DFT results

intermetallic La3Ga (P6_3/mmc, hexagonal) | r2SCAN | D_calc 6.69 g/cc | formation energy ΔEcp relative to the most competing phases 23 meV atom⁻¹ | N(EF) 1.17 per eV per atom
Tl2PbO2 (P-3m1) | PBEsol | D_calc 10.53 g/cc | N(EF) 0.05 per eV per atom
CCs2N4 (Pnma, orthorhombic) | r2SCAN | D_calc 3.21 g/cc | formation energy ΔEcp relative to the most competing phases 150 meV atom⁻¹ | cohesion energy 4.28 eV atom⁻¹
I4K2OSr2 (Ibam, orthorhombic) | r2SCAN+rVV10 | D_calc 3.99 g/cc | formation energy ΔEcp relative to the most competing phases 38 meV atom⁻¹ | cohesion energy 3.66 eV atom⁻¹
copper tin bromide (Cu2SnBr6) (Cm, monoclinic) | r2SCAN+rVV10 | D_calc 4.92 g/cc | cohesion energy 2.82 eV atom⁻¹
lanthanum gallium chloride (La3Ga4Cl) (I4/mcm, tetragonal) | r2SCAN | D_calc 6.33 g/cc | formation energy ΔEcp relative to the most competing phases -32 meV atom⁻¹ | cohesion energy 4.21 eV atom⁻¹ | N(EF) 0.30 per eV per atom
PbIF (P4/nmm) | rev-vdW-DF2 | D_calc 7.32 g/cc | formation energy ΔEcp relative to the most competing phases -13 meV atom⁻¹
ThAu2 (P6/mmm) | r2SCAN | D_calc 15.23 g/cc | formation energy ΔEcp relative to the most competing phases -62 meV atom⁻¹ | cohesion energy 5.04 eV atom⁻¹ | N(EF) 0.53 per eV per atom
sodium tantalum sulfide (Na3TaS4) (R3c, rhombohedral) | PBE | D_calc 3.28 g/cc | formation energy ΔEcp relative to the most competing phases 25 meV atom⁻¹ | cohesion energy 4.09 eV atom⁻¹
lithium titanium fluoride (LiTiF3) (Pm-3m, cubic) | r2SCAN | D_calc 3.88 g/cc | cohesion energy 4.57 eV atom⁻¹
strontium vanadium oxide (SrV2O6) (Cmce, orthorhombic) | r2SCAN+rVV10 | D_calc 3.38 g/cc | formation energy ΔEcp relative to the most competing phases 53 meV atom⁻¹ | cohesion energy 6.03 eV atom⁻¹
lithium beryllium aluminum nitride (LiBe4AlN4) (P-3m1, trigonal) | r2SCAN | D_calc 2.88 g/cc | cohesion energy 5.13 eV atom⁻¹
uranium osmium silicide (UOs3Si2) (P6/mmm, hexagonal) | r2SCAN | D_calc 14.77 g/cc | formation energy ΔEcp relative to the most competing phases 196 meV atom⁻¹ | cohesion energy 6.90 eV atom⁻¹ | N(EF) 0.75 per eV per atom
intermetallic SrPtGa (Pnma, orthorhombic) | r2SCAN | D_calc 8.92 g/cc | cohesion energy 4.31 eV atom⁻¹ | N(EF) 0.77 per eV per atom
B2 RhSc | r2SCAN | D_calc 7.42 g/cc | formation energy ΔEcp relative to the most competing phases -317 meV atom⁻¹ | N(EF) 0.271 per eV per atom
Fe2P-type Ni2P | r2SCAN | D_calc 7.54 g/cc | cohesion energy 4.72 eV atom⁻¹ | N(EF) 0.64 per eV per atom [experiment: density 7.33 g/cm³ (hexagonal)]